{"formula": "In1 Sc1 Zr1", "sg": "P6_3/mmc", "case": "Zn substitutional on In (ZnIn), 1 of 12 replaced", "xc": "r2SCAN", "remark": "doubtful: the cells may differ in a second way, such as a distortion that only some of them made, so their differences needn't come from the stated change", "mean dopant-site bond length (CN = 11) [Å]": 3.106}